cubic In3BiO6 (space group Ia-3, No. 206) was studied in HSE06 hybrid DFT, where its computed band-gap energy equals 2.61 eV. Within MS2, rhombohedral AlInPAs (space group R3m, No. 160) (+0.5% biaxial strain in the (0001) plane) is found to have a computed band-gap energy of 1.69 eV. monoclinic Sn12CdBa7O32 (space group Cm, No. 8) was studied in r2SCANh, where its computed band-gap energy equals 3.22 eV. orthorhombic CoNaRb2F6 (space group Immm, No. 71) was studied in GW (G0W0@r2SCAN), where its computed band-gap energy equals 4.22 eV. TiZr5C3 (space group R3) (on the lattice of TiTa5C3) was studied in HSE06 hybrid DFT, where its computed band-gap energy equals 0.00 eV. Within HSE06 hybrid DFT, rhombohedral lanthanum gallate (space group R-3c, No. 167) (+1.2% uniaxial strain along [1-100]) is found to have a computed band-gap energy of 5.38 eV. As measured, unstrained LaGaO3 (orthorhombic perovskite, Pnma) has a band gap of 4.4 eV. orthorhombic Co5Ti3 (space group Cmmm, No. 65) was studied in r2SCAN meta-GGA, where its computed band-gap energy equals 0.00 eV. Within HSE06 hybrid DFT, tetragonal Zn2GdNdAs2O2 (space group P4mm, No. 99) (remark: 4f levels left out) is found to have a computed band-gap energy of 1.72 eV.